DFT results

AuNi4La [F-43m, no. 216] | DFT-r2SCAN | real dielectric function ε1(633 nm): -6.9 | imaginary relative permittivity (2nk) at 633 nm: 26
YPt2Al9 [I41/amd] | DFT-r2SCAN | real dielectric function ε1(633 nm): -8.5 | imaginary relative permittivity (2nk) at 633 nm: 32